r2SCAN run on monoclinic V8Mo4Cr [C2/m] finished: interband ε2 (0.5 eV) = 134, interband ε2 (0.75 eV) = 57, interband ε2 (1 eV) = 38, interband ε2 (1.25 eV) = 33, interband ε2 (1.5 eV) = 32, interband ε2 (2 eV) = 29
r2SCAN run on orthorhombic TlTiF5 [Imma] finished: calculated band gap = 3.3 eV
Boltzmann equation in r2SCAN+rVV10, with Cu's mass set to 107.9 run on tetragonal CuIn2AsTe2 [I-4m2], temperature: 300, mass of: Cu, mass: 107.9 finished: mean lattice thermal conductivity at 300 K by the Boltzmann equation in r2SCAN, with one element's mass changed = 7.27 W/(m K), lattice thermal conductivity in its best direction at 300 K by the Boltzmann equation in r2SCAN, with one element's mass changed = 7.96 W/(m K), lattice thermal conductivity in its worst direction at 300 K by the Boltzmann equation in r2SCAN, with one element's mass changed = 5.89 W/(m K), ratio of the best direction's lattice thermal conductivity to the worst's at 300 K by the Boltzmann equation in r2SCAN, with one element's mass changed = 1.35, mean lattice thermal conductivity with one isotope of each element at 300 K by the Boltzmann equation in r2SCAN, with one element's mass changed = 7.31 W/(m K), mean width of the phonons, as a share of their frequency, at 300 K by the Boltzmann equation in r2SCAN, with one element's mass changed = 1.80 %
r2SCAN run on orthorhombic Ta6VFe5 [Cmmm] finished: resistivity times mean free path along worst axis = 13.8 ×10⁻¹⁶ Ω m², spin polarisation of current = 12 %
r2SCAN run on tetragonal EuMnOsP2 [I-4m2] finished: formation energy = -0.9 eV per atom
r2SCAN run on tetragonal LaTa2Al4 [I4/mmm] finished: formation energy = -0.3 eV per atom
r2SCAN+rVV10 run on amorphous ZrO2-doped HfO2 (12 mol% ZrO2) (remark: a learned potential made the glass) finished: density = 9.06 g/cm³
r2SCAN+rVV10 run on tetradymite-type Bi2Te2Se finished: mean linear thermal expansion at 300 K = 13.3 ppm/K, mean linear thermal expansion from 300 to 1000 K = 13.4 ppm/K, fully quasi harmonic thermal expansion at 300 K = 15.1 ppm/K, mean Gruneisen parameter at 300 K = 0.88, thermal pressure at 300 K = 1.1 MPa/K, zero point swelling = 0.24 % of volume